crystal; space group; case; method; remark; result
RaAsH; R3m; -; HSE06; -; calculated electronic band gap 1.5 eV
RuTa3S6; P6_322, #182; -; r²SCAN; -; "shear modulus G 89.5 GPa; elastic modulus (E) 215 GPa; Poisson coefficient 0.20; density ρ 8.10 g cm⁻³; bulk modulus (K) 120 GPa; elastic anisotropy index Aᵁ 0.04"
FrAmF6; R-3, #148; -; r²SCAN; -; "electron DOS effective mass 18 m_e; Nc at 300 K 1.9e+21 cm⁻³; splitting between the lowest CB and the next like-spin CB 0.13 eV; separation between the spin-up and spin-down conduction band minima 1.59 eV; DOS effective mass m*_DOS (holes) 43 m_e; effective valence band density of states (300 K) 7.1e+21 cm⁻³"
Ga2SiO4F2; Pnma; at 600 K; r²SCAN; -; "50% quantile of the κL-weighted phonon frequency distribution for a 100 nm grain size 87 cm^-1; 90% quantile of the κL-weighted phonon frequency distribution for a 100 nm grain size 239 cm^-1"
CaC2O4; Pmna, #53; H_i center, in the growth environment that most promotes this defect; r²SCAN with HSE06 band edges; -; "defect formation energy at the valence band maximum (q = +1) -1.27 eV; defect formation energy at the valence band maximum (q = 0) 1.86 eV; defect formation energy at the valence band maximum (q = -1) 5.17 eV"
vacancy-ordered double perovskite Cs2PtCl6; Fm-3m, #225; +1.6% [110] uniaxial strain; PBEsol; -; "strain-induced change in total energy 0.286 meV per atom; tension-positive uniaxial stress 0.254 GPa"
CsInBr3(10-10); R-3, #148; film 9.4 angstroms in thickness; GAM; -; surface IP 5.3 eV
amorphous Al2O3; -; Au_i center; HSE06; "this method missed its lab check; a learned potential made the glass; often inside a band"; "spread (1σ) across sites of the vertical defect level above Ev for charge +2 to +3 0.36 eV; spread (1σ) across sites of the vertical defect level above Ev for charge +1 to +2 0.32 eV"
NaLi2CoH6; P-3m1, #164; -; HSE06; -; calculated electronic band gap 4.2 eV
SrGeBr6; Fm-3m, #225; -; r²SCAN; -; νH 0.359
Zr6Ni16Al7; Fm-3m, #225; -; r²SCAN; -; "density ρ 7.11 g cm⁻³; E_hull (compound itself excluded from the hull) -11 meV per atom; E_coh 5.23 eV per atom; DOS(EF) 0.71 per eV per atom"
V3NiAu; I4mm, #107; -; r²SCAN; -; volume per atom 14 Å³/atom
Mg2YPt2; I4/mmm; -; AM05; -; enthalpy of formation -0.8 eV per atom
TlCu3S2; C2/m, #12; -; r²SCAN; -; "stiffness matrix element C11 99.8 GPa; stiffness matrix element C12 30.6 GPa; stiffness matrix element C13 38.5 GPa; stiffness matrix element C22 92.8 GPa; stiffness matrix element C23 33.7 GPa; stiffness matrix element C33 63.3 GPa"
CaMgNiF6; P-31c, #163; -; HSE06; -; calculated electronic band gap 6.7 eV
ThNI; P4/nmm, #129; H_i center; DD-RSH-CAM; -; "(−/+) level relative to the valence band maximum 2.83 eV; (−/+) level's depth below the conduction band minimum 1.46 eV"
Ta3MoGe2C2; P3m1; -; HSE06; -; DOS near EF (about ±0.2 eV) 0.293 states/eV per atom
InSnSb; Cm, #8; -; PET-MAD-S 1.6 (machine-learned potential); -; bulk modulus B 43 GPa
V3Cr2Al; P4/mmm, #123; -; r²SCAN; -; "ωp 2.63 eV; RMS Fermi velocity 2.28 ×10⁵ m/s; resistivity–mean free path product (ρλ) 17.8 ×10⁻¹⁶ Ω m²; lowest plasma frequency ωp 0.91 eV; largest principal plasma frequency 3.15 eV; electrical resistivity times electron mean free path (ρ·λ) for transport along the best axis 12.3 ×10⁻¹⁶ Ω m²"
Mn3Co; P-1, #2; -; r²SCAN; -; magnetic moment 0.0 μ_B/atom
Mg2CrWO6; P21/c; -; r²SCAN+U; -; "dNN(W–O) 1.93 Å; dNN(Cr–O) 1.98 Å; dNN(Mg–O) 2.03 Å"
Bi5V2O12; C2; -; r²SCAN+U; -; "O 2p orbital occupancy per atom 4.9; normalized first moment of the occupied O 2p projected density of states about the VBM -3.28 eV"
KMnH2BP2O9; P2_1/c, #14; -; r²SCAN+U; -; stiffness matrix element C46 -3.8 GPa
Ba2GaSnP; P2_1/m, #11; n-type carriers; r²SCAN with spin–orbit coupling; The undoped crystal's own electrons and holes change the coefficient by 10 μV/K or more up to 10¹⁹ per cm³ at 300 K, up to 10²⁰ at 600 K and up to 10²⁰ at 900 K, and the second set's often at heavier doping and lower temperature too. Those values, of which some even have their sign reversed, hang on the gap, and on giving electrons and holes the same relaxation time. r2SCAN usually makes a gap too narrow. HSE06 gives these bands a gap of 0.25 eV; "absolute Seebeck coefficient S(T = 300 K) at doping level N = 1e+18 cm⁻³ 25 μV K⁻¹; absolute Seebeck coefficient S(T = 300 K) at doping level N = 1e+19 cm⁻³ -81 μV K⁻¹; absolute Seebeck coefficient S(T = 300 K) at doping level N = 1e+20 cm⁻³ -154 μV K⁻¹; absolute Seebeck coefficient S(T = 300 K) at doping level N = 1e+21 cm⁻³ -35 μV K⁻¹"